Calculated properties

Task: estimate the HSE06 + SOC result for electrons in Ba2YScS5 [Cmc21].
Answer: peak τ-scaled power factor σS²/τ at 300 K 3.5 ×10¹⁰ W/(m K² s), peak τ-scaled power factor σS²/τ at 600 K 9.8 ×10¹⁰ W/(m K² s) and peak τ-scaled power factor σS²/τ at 900 K 16 ×10¹⁰ W/(m K² s)

Task: estimate the r²SCAN result for ordered Rb0.125Li0.875Ge [P63mc].
Answer: n(Rb 4p) per atom summed over filled states 6.0, mean energy of the filled rubidium 4p states measured from the valence band edge -12.42 eV, n(Ge 4s) per atom summed over filled states 1.5, mean energy of the filled germanium 4s states measured from the valence band edge -7.84 eV, n(Ge 4p) per atom summed over filled states 3.1 and mean energy of the filled germanium 4p states measured from the valence band edge -2.54 eV